- OsMn (space group Pmma, no. 51): DFT (r2SCAN) bulk modulus B 208 GPa
- AlInMgSe$_{4}$ (space group I-4, no. 82): r2SCAN+rVV10 magnetic moment 0.00 μB per atom
- lutetium oxyhydride (space group F-43m, no. 216): DFT (r2SCAN) distance to the convex hull 0.0 meV per atom, cohesive energy (E$_{coh}$) 5.64 eV atom⁻¹, ρ$_{calc}$ 9.37 g/cm3
- Ga$_{2}$CaSiN$_{4}$ (space group I-42m, no. 121): DFT (PBEsol) (remark: without LO-TO splitting) highest-frequency Γ mode without LO–TO splitting 819 cm-1
- Cd$_{4}$NaP$_{3}$ (space group R-3m, no. 166), positive charge carriers (holes): HSE06 + SOC Seebeck coefficient (1e+18 cm⁻³ doping, 300 K) 467 μV K⁻¹, Seebeck coefficient (1e+19 cm⁻³ doping, 300 K) 280 μV K⁻¹, Seebeck coefficient (1e+20 cm⁻³ doping, 300 K) 123 μV K⁻¹, Seebeck coefficient (1e+21 cm⁻³ doping, 300 K) 36 μV K⁻¹
- InSbSe (space group Cm, no. 8), self-trapped hole (STH): r2SCAN+rVV10 (remark: no self-trapped carrier was found) self-trapping energy 0.00 eV
- ordered NiPSe$_{1.5}$S$_{1.5}$ (space group P1, no. 1), temp. 300 K: r2SCAN+rVV10 phonon frequency below which 50% of the heat is carried 41 cm-1, phonon frequency below which 90% of the heat is carried 83 cm-1
- ZnGdSbO (space group P4/nmm, no. 129): DFT (r2SCAN) magnetic moment 0.00 μB per atom
- SrSbS2F (space group P4/nmm): r2SCAN+rVV10 distance to the convex hull 38 meV per atom, cohesive energy (E$_{coh}$) 4.32 eV atom⁻¹, ρ$_{calc}$ 4.49 g/cm3, SOC-corrected formation energy -1.958 eV atom⁻¹
- K2PbBr6 (space group I4/m): hybrid DFT (HSE06) (remark: doubtful) direction-averaged hole mass m$_{h}$ (harmonic mean) 1.761 m0
- Ni14RhPt (space group Amm2): DFT (r2SCAN) ω$_{p}$ 5.23 eV, Fermi-surface rms average of v$_{F}$ 3.31 ×10⁵ m/s, ρ·λ 7.84 ×10⁻¹⁶ Ω m², ħω_p,min 4.54 eV, plasma frequency along the direction where it is highest 5.82 eV, electrical resistivity times electron mean free path (ρ·λ) for transport along the best axis 6.27 ×10⁻¹⁶ Ω m²
- YAl3C3 (space group P63/mmc): r2SCAN + SOC (remark: The undoped crystal's own electrons and holes change the coefficient by 10 μV/K or more up to 10¹⁸ per cm³ at 300 K, up to 10¹⁹ at 600 K and up to 10²⁰ at 900 K, and the second set's often at heavier doping and lower temperature too. Those values, of which some even have their sign reversed, hang on the gap, and on giving electrons and holes the same relaxation time. r2SCAN usually makes a gap too narrow. HSE06 gives these bands a gap of 0.60 eV) undoped electrical conductivity over relaxation time along the a axis at 300 K 0.026 ×10¹⁸ per Ω m s, undoped electrical conductivity over relaxation time along the a axis at 600 K 0.61 ×10¹⁸ per Ω m s, undoped electrical conductivity over relaxation time along the a axis at 900 K 2.4 ×10¹⁸ per Ω m s, c-axis electrical conductivity per relaxation time σ/τ of the undoped material at 300 K 0.044 ×10¹⁸ per Ω m s, c-axis electrical conductivity per relaxation time σ/τ of the undoped material at 600 K 0.92 ×10¹⁸ per Ω m s, c-axis electrical conductivity per relaxation time σ/τ of the undoped material at 900 K 2.8 ×10¹⁸ per Ω m s
- barium indate (space group C2/m, no. 12): r2SCAN+D3(BJ)-ATM (remark: doubtful) direction-averaged hole mass m$_{h}$ (harmonic mean) 1.536 m0
- MoSc$_{2}$C$_{2}$ (space group C2/c, no. 15): DFT (PBEsol) lowest ω$_{opt}$(Γ) (< 0 if imaginary) 152.0 cm-1, electron-phonon coupling constant λ 0.338, electron mean free path λ (300 K) 5.080 nm
- ordered HfGe$_{0.5}$Si$_{0.5}$O$_{4}$ (space group Cmm2, no. 35): DFT (r2SCAN) electron effective mass m* 0.76 m0
- Co$_{3}$Ni$_{2}$S$_{8}$ (space group P6$_{3}$mc, no. 186): DFT (r2SCAN) elastic stiffness constant C$_{11}$ 192 GPa, elastic stiffness constant C$_{12}$ 75.7 GPa, elastic stiffness constant C$_{13}$ 72.2 GPa, elastic stiffness constant C$_{33}$ 151 GPa, elastic stiffness constant C$_{44}$ 41.6 GPa